First-principles data

| Formula | Symmetry | System | Functional | Remark | Result | measured |
|---|---|---|---|---|---|---|
| Bi$_2$HfMgNi$_2$ | I$\bar{4}$2d | - | r²SCAN | - | ratio of bulk to shear moduli (K/G) 1.71; longitudinal elastic wave velocity (v$_l$) 4.14 km/s; shear sound velocity 2.37 km/s; average speed of sound 2.63 km/s; Debye characteristic temperature 289 K; theoretical minimum κ$_L$ 0.67 W/mK | - |
| Y2MgO4 | P63/mmc | - | r²SCAN | - | enthalpy of formation -3.51 eV per atom | - |
| K$_2$O$_3$SW | P$\bar{1}$ | antimony on the sulfur site, 1/4 substitution | r²SCAN | - | energy of substitution 3.53 eV | - |
| Br$_6$HgInK | P312 | - | r²SCAN | doubtful | direction-averaged hole mass m$_h$ (harmonic mean) 2.751 m_0 | - |
| Al$_3$C$_3$Ta$_2$Zr$_4$ | C2/c | - | r²SCAN | - | DOS at the Fermi level 0.30 per eV per atom | - |
| (010)-oriented InS$_6$Sm$_3$ surface | Pnnm | half a layer of In termination above S | r²SCAN | 4f levels left out | filled surface-state level above E$_v$ 0.49 eV; half the trace of the surface stress tensor (tensile positive) -0.7 N/m | - |
| monoclinic Cu2SiS3 | Cc | (010) surface, ending in S over CuSiS | r²SCAN | - | depth of empty surface states below the conduction band minimum 0.63 eV; half the trace of the surface stress tensor (tensile positive) 0.9 N/m | - |
| (10$\bar{1}$0)-oriented β-diniobium carbide surface | P$\bar{3}$1m | half a layer of Nb$_2$C termination above Nb$_2$C | r²SCAN | - | Δz of surface Nb (positive away from the slab center) -0.21 angstrom; Δz of surface C (positive away from the slab center) -0.11 angstrom | - |
| Al$_4$CaRh | Pmma | - | r²SCAN | - | volume per atom 18.4 Å³/atom | - |
| P21/m MoTe2(001) on Fm-3m HfO2(111) | - | - | r2SCAN+rVV10 with HSE06 band edges | this method failed a lab check: a barrier's change between two metals on one substrate | n-SBH 2.77 eV; p-SBH 2.66 eV | - |
| Ti2Mo | C2/m | - | r²SCAN | - | 400–700 nm absorption cross section per volume of a sphere in water in the small-particle limit 11 μm²/μm³; 700–1350 nm absorption cross section per volume of a sphere in water in the small-particle limit 4.3 μm²/μm³ | - |
| carbon disulfide | Pnma | - | HSE06+D3 | - | mass density 1.415 g/cm³; mean nearest-neighbour (NN) spacing 1.542 angstrom; lattice parameter along the a axis 8.964 angstrom; lattice constant b 6.862 angstrom; c lattice constant 5.808 angstrom; average distance from the S site to its first coordination shell 1.542 angstrom | CS2 (Cmce): density 1.554 g/cm³ |
| InLaPt$_2$ | P6$_3$/mmc | - | r²SCAN | - | bulk modulus 106 GPa | - |
| amorphous Al65Ca19Si16 oxynitride with 38% N | - | - | r2SCAN+rVV10 | a learned potential made the glass | harmonic c$_V$ at 500 K 0.958 J g⁻¹ K⁻¹; harmonic c$_V$ at 600 K 1.01 J g⁻¹ K⁻¹ | - |
| CoPt$_2$Y$_2$ | Immm | at 15 gigapascals | GGA-PBEsol | - | electronic density of states near the Fermi level (within about 0.2 eV) 0.809 states/eV per atom | - |
| PdS$_3$Sn | C2/m | - | r2SCAN and r2SCAN+rVV10 | - | ε$_s$ 9.0 | - |
| Cr$_2$FeGaN | P4/mmm | - | DFT-LDA | - | electronic density of states near the Fermi level (within about 0.2 eV) 1.107 states/eV per atom; spin polarisation of the electronic states near the Fermi level 3.47 %; maximum site-projected spin moment 1.080 μB | - |
| YAuO2 | R-3m | - | SevenNet-0 (machine-learned potential) | - | volume per atom 17.1 Å³/atom | - |
| MgPu2I6 | C2/m | - | HSE | - | calculated band gap 1.00 eV | - |
| GdGeSiZn$_2$ | P4/mmm | - | GGA-PBEsol | - | lattice parameter along the a axis 4.009 angstrom; c lattice constant 11.01 angstrom; mass density 7.298 g/cm³; mean nearest-neighbour (NN) spacing 2.592 angstrom | - |
| Zn3MnTe4 | P-43m | at 300 K | r2SCAN+rVV10 | - | lattice component of thermal conductivity (κ$_l$) 12 W/mK; isotope-pure lattice thermal conductivity (LTC) 13 W/mK; κ$_L$ at 100 nm grain size 4.7 W/mK; lattice contribution to the thermal diffusivity 9.0 mm²/s; heat capacity at constant volume (C$_v$) 1.38 MJ/(m³ K); mode-heat-capacity-weighted average anharmonic linewidth as a percentage of frequency 1.1 | - |
| BaAg$_5$(10$\bar{1}$0) [P6/mmm]/CuBSe$_2$(110) [I$\bar{4}$2d] | - | - | r2SCAN+rVV10 with HSE06 band edges | this method failed a lab check: a barrier's change between two metals on one substrate | n-SBH 1.25 eV; p-SBH 1.10 eV | - |
| Cd6Zn2SSe7 | P3m1 | +4.5% biaxial strain in the (0001) plane | r2SCAN+SOC | - | strain energy per atom 28.31 meV per atom; average in-plane stress (tensile positive) 3.579 GPa | - |
| AsCoHf | F$\bar{4}$3m | gap: G0W0, wavelength: 365, period: 100, width: 30, height: 150 | Meep, on r2SCAN with the gap of G0W0@r2SCAN | - | WGP ER (λ = 365 nm) 49.2 dB; optical transmission through the wire-grid polarizer (WGP) at 365 nm 55 % | - |
| AgCuZn$_2$ | I$\bar{4}$m2 | - | r²SCAN | - | DOS at the Fermi level 0.22 per eV per atom | - |
| AuPd$_4$Ti$_4$ | I4/mmm | - | r²SCAN | - | C$_{11}$ 231 GPa; C$_{12}$ 124 GPa; C$_{13}$ 149 GPa; C$_{33}$ 192 GPa; C$_{44}$ 68.6 GPa; C$_{66}$ 43.3 GPa | - |
| CuInZrSe3 | Cmcm | - | r²SCAN | - | average LO phonon energy 19 meV | - |
| KNaTe | Pnma | tellurium-site vacancy | r2SCAN+rVV10 with HSE06 band edges | further charges may be stable | emission linewidth at 300 K for electron capture by the +2 charge state 0.41 eV | - |
| AgGdGe | P$\bar{6}$2m | - | r²SCAN | - | plasma frequency ω$_p$ 1.06 eV; Fermi velocity v$_F$ (rms) 3.48 ×10⁵ m/s; product of resistivity and mean free path 167 ×10⁻¹⁶ Ω m²; smallest principal plasma frequency 0.69 eV; max. plasma freq. 1.55 eV; resistivity–mean free path product along the best axis 86.1 ×10⁻¹⁶ Ω m² | - |
| Al$_2$N$_3$Ti | Cmmm | lattice parameters set to Sc$_2$TiN$_3$ values | r2SCAN+SOC | - | electronic density of states near the Fermi level (within about 0.4 eV) 0.259 states/eV per atom | - |
| Cs$_2$O$_{12}$P$_4$Sr | I$\bar{4}$ | - | r²SCAN | - | convex hull distance ΔE$_{hull}$ 0.0 meV per atom; cohesive energy 5.26 eV per atom; mass density 3.44 g/cm³ | - |
| CoMn$_2$Ni | P4/mmm | - | r²SCAN | - | Mn-site V$_{zz}$ 0.01 ×10²¹ V/m²; Co-site V$_{zz}$ 1.99 ×10²¹ V/m²; Co quadrupolar asymmetry parameter η$_Q$ 0.00; size of the Co NMR quadrupolar coupling C$_Q$ 20.2 MHz; Co NQR frequency ν$_{NQR}$ (highest line) 4.34 MHz; Ni-site V$_{zz}$ -2.40 ×10²¹ V/m² | - |